{"compound": "PtNiAgAl3", "space_group": "P3m1", "method": "DFT (PBEsol)", "unit cell volume (Z = 1) [Å³]": 86.73}
{"compound": "Nb5SiAs2", "space_group": "I4/mcm, tetragonal", "method": "DFT (PBEsol)", "unit cell volume [Å³]": 509.8, "number of atoms in the cell": 32}
{"compound": "C5H3I2N", "space_group": "Fmm2", "method": "r2SCAN+rVV10", "unit-cell volume (44 atoms) [Å³]": 695.5}
{"compound": "BaSrScAsO6", "space_group": "F-43m, cubic", "method": "MS-B86bl", "unit cell volume (40 atoms) [Å³]": 511.8}
{"compound": "K2MgZrSe2S2", "space_group": "P2/m, monoclinic", "method": "PET-MAD-S 1.6 (machine-learned potential)", "unit cell volume [Å³]": 196.9, "number of formula units Z": 1}
{"compound": "NbWSe4", "space_group": "Pm, monoclinic", "method": "r2SCAN+D3(BJ)", "unit cell volume [Å³]": 126.5, "number of formula units Z": 1}
{"compound": "Fr3BrF2", "space_group": "Immm, orthorhombic", "method": "r2SCAN+rVV10", "unit cell volume [Å³]": 435.2, "number of atoms in the cell": 12}
{"compound": "CsBiF6", "space_group": "R-3, rhombohedral", "method": "r2SCAN meta-GGA", "cell volume V (hexagonal axes) [Å³]": 449.3, "number of formula units Z": 3, "volume per atom [Å³]": 18.72}
{"compound": "BiScAl2O6", "space_group": "I-42m, tetragonal", "method": "SevenNet-l3i5+D3(BJ) (machine-learned potential)", "cell volume V [Å³]": 200.2, "number of atoms in the cell": 20}
{"compound": "Cu2Ge", "space_group": "Fm-3m, cubic", "method": "DFT-LDA", "conventional cell volume (Z = 4) [Å³]": 169.6, "volume per atom [Å³]": 14.13}
{"compound": "Na3AsSe4", "space_group": "P-421c", "method": "DFT (PBEsol)", "conventional cell volume (16 atoms) [Å³]": 387.1}
{"compound": "HfZr2TiN4", "space_group": "P-6m2, hexagonal", "method": "MACE-MPA-0 (machine-learned potential)", "volume of the unit cell (8 atoms) [Å³]": 91.32}
{"compound": "CrO", "space_group": "P4_2/mmc, tetragonal", "method": "SCAN", "volume of the unit cell (Z = 2) [Å³]": 46.01}
{"compound": "Ti3NbCu2", "space_group": "P4/mmm", "method": "DFT (PBEsol)", "unit cell volume (6 atoms) [Å³]": 89.54, "volume per atom [Å³]": 14.92}
{"compound": "Cs6Na3F2", "space_group": "P4/mbm, tetragonal", "method": "r2SCAN+rVV10", "unit-cell volume (Z = 2) [Å³]": 1116}
{"compound": "Cu2InAlS4", "space_group": "I-42m, tetragonal", "method": "DFT (PBEsol)", "unit-cell volume (16 atoms) [Å³]": 310.6}
{"compound": "CsVCl6", "space_group": "F-43m, cubic", "method": "r2SCAN meta-GGA", "unit cell volume (32 atoms) [Å³]": 1048}
{"compound": "rock salt AlN", "method": "RPBE", "volume of the conventional unit cell [Å³]": 68.50, "number of atoms in the cell": 8}
{"compound": "NbReMo2Se8", "space_group": "Imm2, orthorhombic", "method": "PBE+D3(BJ)", "conventional cell volume [Å³]": 477.8, "number of formula units Z": 2, "volume per atom [Å³]": 19.91}
{"compound": "Zr4CuP", "space_group": "P4/mcc", "method": "r2SCAN meta-GGA", "unit-cell volume [Å³]": 226.4, "number of atoms in the cell": 12}
{"compound": "Li5PS", "space_group": "P4/mmm, tetragonal", "method": "MS0", "unit-cell volume [Å³]": 95.07, "number of formula units Z": 1}
{"compound": "BaMgCu2P2", "space_group": "P-3m1, trigonal", "method": "BEEF-vdW", "cell volume V (Z = 1) [Å³]": 115.1}
{"compound": "BaCdAsH", "space_group": "P4/nmm, tetragonal", "method": "r2SCAN+rVV10", "cell volume V (Z = 2) [Å³]": 182.2}
{"compound": "AuIn4", "space_group": "C2/m", "method": "SCAN", "cell volume [Å³]": 243.0, "number of atoms in the cell": 10}
{"compound": "ilmenite AgBiO3", "method": "DFT (PBEsol)", "unit-cell volume (hexagonal axes, 30 atoms) [Å³]": 432.3}
{"compound": "Zr5Co", "space_group": "P4/mmm, tetragonal", "method": "DFT (PBEsol)", "unit cell volume [Å³]": 119.3, "number of formula units Z": 1}
{"compound": "SnSi2CGe2", "space_group": "Imm2, orthorhombic", "method": "PET-MAD-S 1.6 (machine-learned potential)", "conventional cell volume [Å³]": 228.2, "number of atoms in the cell": 12}
{"compound": "BaSnPCl", "space_group": "R3m, rhombohedral", "method": "PET-OMat-S (machine-learned potential)", "volume of the conventional unit cell (hexagonal axes) [Å³]": 408.9, "number of formula units Z": 3}
{"compound": "MnZnTe2", "space_group": "R3m, rhombohedral", "method": "PET-OMat-S (machine-learned potential)", "remark": "not the ground state", "cell volume V (hexagonal axes) [Å³]": 370.4, "number of atoms in the cell": 12, "volume per atom [Å³]": 30.86}
{"compound": "Be5Zn", "space_group": "F-43m, cubic", "method": "MACE-MPA-0 (machine-learned potential)", "cell volume V (Z = 4) [Å³]": 211.0}
{"compound": "Ta4O5", "space_group": "P4_2/nmc, tetragonal", "method": "r2SCAN meta-GGA", "unit cell volume [Å³]": 212.0, "number of formula units Z": 2, "volume per atom [Å³]": 11.78}
{"compound": "PbHgSe2", "space_group": "P-3m1, trigonal", "method": "PET-OMAD-S (machine-learned potential)", "cell volume V (Z = 1) [Å³]": 102.9, "volume per atom [Å³]": 25.74}